DFT results

(P3N5H5Cl4)(P2O2NCl4) (space group #2)
functional: r2SCAN+rVV10
unit-cell volume: 913.1 Å³
number of formula units Z: 2

WMoO4 (space group #164)
functional: PBE+D3(BJ)
cell volume (12 atoms): 137.8 Å³

C16H16Cl2N2O3 (space group #2)
functional: r2SCAN+rVV10
unit cell volume: 769.9 Å³
number of formula units Z: 2

HfZrGeSi (space group #123)
functional: PBEsol
unit-cell volume: 76.77 Å³
number of formula units Z: 1

Pb2TiVO6 (space group #123)
functional: SevenNet-l3i5 (machine-learned potential)
conventional cell volume: 123.5 Å³
number of formula units Z: 1

InGa4As2Sb3 (space group #160)
functional: PBEsol
volume of the unit cell (hexagonal axes, 30 atoms): 820.5 Å³

double perovskite strontium aluminum tantalate
functional: MS2
cell volume V: 471.6 Å³
number of atoms in the cell: 40

MgCuAgI4 (space group #39)
functional: r2SCAN
unit cell volume (28 atoms): 982.4 Å³
volume per atom: 35.08 Å³

CsCl-type YZn
functional: WC
unit cell volume (Z = 1): 43.48 Å³

Hf2V (space group I4/mcm)
functional: r2SCAN
volume of the unit cell (12 atoms): 244.1 Å³

Si6CGe5 (space group Cm)
functional: GFN1-xTB (tight binding)
conventional cell volume: 496.3 Å³
number of formula units Z: 2
volume per atom: 20.68 Å³

BaV2SiO8 (space group P-3)
functional: r2SCAN
unit cell volume (12 atoms): 165.8 Å³

chalcopyrite AgGaS2 (space group I-42d)
functional: PBE
conventional cell volume (16 atoms): 357.4 Å³

NbPt3 (space group I4/mmm)
functional: PBEsol
unit cell volume: 122.6 Å³
number of atoms in the cell: 8
volume per atom: 15.32 Å³

AcBiO2Se (space group #8)
functional: r2SCAN
unit cell volume: 211.8 Å³
number of formula units Z: 2
volume per atom: 21.18 Å³

KCu2PaSe4 (space group #12)
functional: r2SCAN
conventional cell volume: 413.1 Å³
number of formula units Z: 2